DFT results

We ran r2SCAN+rVV10 on CdAs₂ (cadmium diarsenide) [I4₁22] and found that its unit-cell volume is 298.7 Å³, its number of atoms in the cell is 12 and its volume per atom is 24.89 Å³.
We ran MACE-MPA-0 (machine-learned potential) on Ti₃HfO₈ [I4̄2m] and found that its unit-cell volume is 254.5 Å³ and its number of atoms in the cell is 24.
We ran DFT (r2SCAN) on Bi₆Ba₄O₁₉ [I23] and found that its unit-cell volume is 966.9 Å³ and its number of atoms in the cell is 58.
When FePbGe [Pbcm] is calculated with MACE-MPA-0 (machine-learned potential), the unit-cell volume (12 atoms) is 225.1 Å³ and the volume per atom is 18.76 Å³.
We ran DFT (r2SCAN) on defect chalcopyrite zinc aluminum selenide and found that its unit-cell volume is 338.5 Å³, its number of formula units Z is 2 and its volume per atom is 24.18 Å³.
When MnNa₂GeS₄ [I4̄] is calculated with DFT (r2SCAN), the unit-cell volume (Z = 2) is 377.0 Å³.
When Al₄Ni₂CoIr [I4mm] is calculated with PET-OMat-S (machine-learned potential), the unit-cell volume (16 atoms) is 199.5 Å³ and the volume per atom is 12.47 Å³.
We ran DFT (r2SCAN) on PdCoMg₂ [Fm3̄m] and found that its unit-cell volume is 246.4 Å³ and its number of formula units Z is 4.
We ran rev-vdW-DF2 on w-boron nitride [P6₃mc] and found that its unit-cell volume (4 atoms) is 23.75 Å³ and its volume per atom is 5.939 Å³.
We ran PET-OMAD-S (machine-learned potential) on Nb3Sb [Pm-3n] and found that its unit-cell volume (Z = 2) is 143.8 Å³ and its volume per atom is 17.98 Å³.
We ran hybrid DFT (HSE06) on Zn₂MgTe₃ [Cmc2₁] and found that its unit-cell volume is 734.0 Å³ and its number of formula units Z is 4.
We ran DFT (r2SCAN) on Pd₅NiC₂ [C2] and found that its unit-cell volume (Z = 2) is 201.8 Å³.
We ran PET-OMat-S (machine-learned potential) on Ti3Co3GeSi2 [P-62m] and found that its unit-cell volume (Z = 1) is 119.5 Å³.
When CoMnP [P6̄2m] is calculated with DFT (r2SCAN), the unit-cell volume (9 atoms) is 101.8 Å³ and the volume per atom is 11.31 Å³.
We ran PET-OMat-S (machine-learned potential) on CoPt₃Ge₄ [Pm] and found that its unit-cell volume is 127.5 Å³, its number of formula units Z is 1 and its volume per atom is 15.94 Å³.
We ran DFT (r2SCAN) on RuCs₄O₄ [C2/m] and found that its unit-cell volume (18 atoms) is 445.0 Å³ and its volume per atom is 24.72 Å³.
We ran MACE-MPA-0 (machine-learned potential) on Sn₃N₄ (tritin tetranitride) [I4̄3d] and found that its unit-cell volume is 433.8 Å³ and its number of atoms in the cell is 28.
When FeMoV₆ [Pm3̄] is calculated with MACE-MPA-0 (machine-learned potential), the unit-cell volume is 104.9 Å³ and the number of atoms in the cell is 8.
When AuK₅O₂S [P4/mmm] is calculated with SCAN+rVV10, the unit-cell volume (Z = 1) is 242.1 Å³ and the volume per atom is 26.90 Å³.
When Zn₃CdCa₂Te₆ [P3m1] is calculated with DFT-LDA, the unit-cell volume is 388.2 Å³, the number of formula units Z is 1 and the volume per atom is 32.35 Å³.
When BiPb₂ScO₆ [P4/mmm] is calculated with RPBE, the unit-cell volume is 155.5 Å³, the number of formula units Z is 1 and the volume per atom is 15.55 Å³.
When Sn₄In₂NiSc₂ [Cmmm] is calculated with r2SCAN+rVV10, the unit-cell volume is 393.5 Å³, the number of atoms in the cell is 18 and the volume per atom is 21.86 Å³.
We ran DFT (r2SCAN) on Zn₂SrBa [Pmc2₁] and found that its unit-cell volume is 267.0 Å³, its number of formula units Z is 2 and its volume per atom is 33.38 Å³.
When CdZnPd₂La₂ [P3̄m1] is calculated with MACE-MPA-0 (machine-learned potential), the unit-cell volume is 286.2 Å³ and the number of formula units Z is 2.